DFT results

TiMo4B15 (P-6m2, No. 187) by PBE => unit cell volume 170.4 Å³, number of formula units Z 1
MgZn2Te3 (P31m, No. 157) by PET-OMAD-S+D3(BJ) (machine-learned potential) => unit cell volume 343.3 Å³, number of formula units Z 2
YMoC2 (Pnma, No. 62) by PBEsol => unit cell volume (Z = 4) 202.7 Å³, volume per atom 12.67 Å³
In3AlN4 (Pm) by PBE => unit cell volume 232.6 Å³, number of formula units Z 2
UHSI (R3m) by r2SCAN+rVV10 => unit cell volume (hexagonal axes, Z = 3) 278.2 Å³
TaBr4 (C2/m, No. 12) by r2SCAN+rVV10 => unit cell volume 572.6 Å³, number of formula units Z 4
Fe3InSn2 (P6/mmm, No. 191) by WC (remark: not the ground state) => unit cell volume (6 atoms) 105.8 Å³
LuGaB2O6 (R-3, No. 148) by SevenNet-0 (machine-learned potential) => unit cell volume (hexagonal axes) 302.0 Å³, number of atoms in the cell 30, volume per atom 10.07 Å³
CSi7 (P-4m2) by PET-OMat-S (machine-learned potential) => unit cell volume 140.5 Å³, number of formula units Z 1
HgGeS (P2_1/m, No. 11) by r2SCAN+rVV10 => unit cell volume (6 atoms) 145.6 Å³
Bi3O4Br (P4/mmm, No. 123) by LAK => unit cell volume 151.9 Å³, number of atoms in the cell 8
Mo2RhNi5 (Amm2) by r2SCAN => unit cell volume (16 atoms) 192.7 Å³
Ni7Pt (Fm-3m) by PBE => unit cell volume 370.6 Å³, number of formula units Z 4
Mo2RuNi (Pmm2, No. 25) by HISS => unit cell volume 53.84 Å³, number of atoms in the cell 4
Y2SbO2 (I4/mmm, No. 139) by r2SCAN+rVV10 => unit cell volume (Z = 2) 193.8 Å³, volume per atom 19.38 Å³
AcIn3Al8Sb12 (P1, No. 1) by HSEsol => unit cell volume 736.3 Å³, number of atoms in the cell 24